Calculated properties

Mn-Fe-Co compound MnFe₂Co (P6̄m2) by r2SCAN (remark: doubtful) => conventional cell volume (Z = 1) 49.70 Å³
titanium tantalum niobium carbide (TiTaNbC₃) (Imm2) by PBEsol => cell volume 127.8 Å³, number of formula units Z 2
Ni2AuAl (F-43m) by LDA => unit cell volume 199.9 Å³, number of formula units Z 4
indium gallium antimonide (In₂GaSb₃) (P3m1) by PBE => unit cell volume (Z = 1) 208.0 Å³, volume per atom 34.67 Å³
Ti-Nb compound TiNb (Pmm2) by HSE06 (remark: doubtful: it relaxed to a cell whose proportions differ from the given one's by over 8%) => volume of the conventional unit cell (8 atoms) 141.1 Å³
strontium chromium oxide (Sr₃Cr₂O₈) (C2) by PET-OMat-S (machine-learned potential) => unit-cell volume (26 atoms) 374.5 Å³
Ti-Ni-Al compound TiNi₂Al (Fm3̄m) by vdW-DF2 => conventional cell volume 215.2 Å³, number of formula units Z 4, volume per atom 13.45 Å³
Ag2HgBr4 (I-42m) by HSE06 => volume of the conventional unit cell (Z = 2) 482.3 Å³, volume per atom 34.45 Å³
Fe-Mn compound FeMn₅ (P4/mmm) by PBEsol (remark: doubtful) => unit cell volume 62.74 Å³, number of atoms in the cell 6
TiHf₂SiO₈ (Pm) by PBEsol => unit-cell volume 128.6 Å³, number of formula units Z 1
Ca2P2O7 (P21/c) by r2SCAN => conventional cell volume 572.9 Å³, number of atoms in the cell 44
magnesium telluride (P4/nmm) by r²SCAN+D3(BJ) => unit cell volume 124.5 Å³, number of atoms in the cell 4
In₃AlN₃P (P3m1) by r2SCAN => unit-cell volume (8 atoms) 131.0 Å³
barium cobalt iron oxide (Ba₃CoFeO₇) (I4mm) by r2SCAN => unit cell volume 331.9 Å³, number of atoms in the cell 24
Ir-Pt compound IrPt (P4/nmm) by PET-OMat-S (machine-learned potential) => unit cell volume (Z = 2) 60.28 Å³
PbCd₃SeTe₃ (Pmm2) by HSE06 => volume of the unit cell 292.2 Å³, number of formula units Z 1